Computed values

revTPSS gives Ca (P6₃/mmc, No. 194) a cell volume V of 167.2 Å³ and a number of atoms in the cell of 4.
PBEsol gives Ca₃CoO₆ (C2/m, No. 12) a cell volume V of 239.2 Å³, a number of atoms in the cell of 20 and a volume per atom of 11.96 Å³.
r2SCAN+rVV10 gives C₁₁H₁₂FIN₄O₃ (P1, No. 1) a cell volume V of 311.0 Å³ and a number of formula units Z of 1.
AM05 predicts that TiTa (P4/mmm, No. 123) has a cell volume V of 34.50 Å³ and a number of formula units Z of 1.
r2SCAN gives LuHfAu₄ (P4/mmm, No. 123) a cell volume V of 113.9 Å³ and a number of atoms in the cell of 6.
r2SCAN gives Lu₂NiZn (Fm-3m, No. 225) a cell volume V of 304.7 Å³, a number of formula units Z of 4 and a volume per atom of 19.04 Å³.
r2SCAN+rVV10 predicts that KCeSeS (R3m) has a cell volume V (hexagonal axes, 12 atoms) of 358.7 Å³.
r2SCAN+rVV10 gives V₆GaAs (P4/mmm, No. 123) a cell volume V (8 atoms) of 108.0 Å³.
rVV10 gives defect chalcopyrite HgIn₂Se₄ a cell volume V (14 atoms) of 419.3 Å³.
r2SCAN predicts that Fe₆AlGaSi₄ (P6/mmm, No. 191) has a cell volume V (12 atoms) of 160.6 Å³.
vdW-DF3-opt2 predicts that orthorhombic Ba2SiO4 (Pnma) has a cell volume V of 442.7 Å³ and a number of formula units Z of 4.
r2SCAN predicts that Mg₂V₃S₅ (P-6m2, No. 187) has a cell volume V of 331.0 Å³, a number of formula units Z of 2 and a volume per atom of 16.55 Å³.
PBEsol gives Ga₃AlN₃Sb (Amm2, No. 38) a cell volume V of 233.0 Å³ and a number of formula units Z of 2.
MACE-MPA-0 (machine-learned potential) predicts that Mo₂IrCo₅ (Amm2, No. 38) has a cell volume V of 194.6 Å³ and a number of formula units Z of 2.
SevenNet-0 (machine-learned potential) gives double perovskite Ba₂FeMoO₆ a cell volume V of 562.1 Å³, a number of formula units Z of 4 and a volume per atom of 14.05 Å³.
r2SCAN predicts that KTl₂Bi₃S₆ (C2/m, No. 12) has a cell volume V (24 atoms) of 655.2 Å³.
r2SCAN gives β-Li₃TaO₄ a cell volume V (64 atoms) of 595.2 Å³ and a volume per atom of 9.300 Å³.
HSE06 predicts that B₄NP₂As (P3m1, No. 156) has a cell volume V of 85.28 Å³ and a number of formula units Z of 1.
PET-OMat-S (machine-learned potential) predicts that PtSi (P2₁3, No. 198) has a cell volume V (Z = 4) of 122.9 Å³.
PET-MAD-S 1.6 (machine-learned potential) predicts that KH₂PO₃Te (Cm, No. 8) has a cell volume V of 267.0 Å³ and a number of atoms in the cell of 16.
r2SCAN predicts that PtSbAs (P2₁3, No. 198) has a cell volume V (Z = 4) of 245.4 Å³.
r2SCAN predicts that AgHfS2 (R3m) has a cell volume V (hexagonal axes) of 230.2 Å³, a number of formula units Z of 3 and a volume per atom of 19.18 Å³.
PBEsol gives TlErS₂ (P6₃/mmc, No. 194) a cell volume V of 196.1 Å³ and a number of atoms in the cell of 8.
r2SCAN+rVV10 gives CrAg₅ (Cmmm, No. 65) a cell volume V (Z = 2) of 201.9 Å³.